Calculated properties

Formula, Space group, Theory, Result
ordered Sr0.5Ca0.5CoSi, No. 51, r2SCAN meta-GGA, area-averaged γ of the equilibrium crystal shape (ECS) 0.70 J/m^2; dominant facet family's share of the equilibrium crystal shape (ECS) area 57 %; flatness of the equilibrium crystal shape 3.22; elongation of the equilibrium morphology 1.01; Wulff crystal sphericity 0.75; formation energy at a particle size of 5 nm -0.295 eV per atom
RbNi12CuZn9Sb2, P4/mmm, r2SCAN meta-GGA, area-averaged γ of the equilibrium crystal shape (ECS) 0.65 J/m^2; dominant facet family's share of the equilibrium crystal shape (ECS) area 69 %; flatness of the equilibrium crystal shape 4.52; elongation of the equilibrium morphology 1; Wulff crystal sphericity 0.65; formation energy at a particle size of 5 nm -0.121 eV per atom
Ti3MgN4, No. 221, r2SCAN meta-GGA, area-averaged γ of the equilibrium crystal shape (ECS) 1.369 J/m^2; dominant facet family's share of the equilibrium crystal shape (ECS) area 100 %; flatness of the equilibrium crystal shape 1; elongation of the equilibrium morphology 1; Wulff crystal sphericity 0.81; formation energy at a particle size of 5 nm -1.642 eV per atom
InRbSb, No. 164, r²SCAN+rVV10, area-averaged γ of the equilibrium crystal shape (ECS) 0.18 J/m^2; dominant facet family's share of the equilibrium crystal shape (ECS) area 51 %; flatness of the equilibrium crystal shape 2.73; elongation of the equilibrium morphology 1; formation energy at a particle size of 5 nm -0.247 eV per atom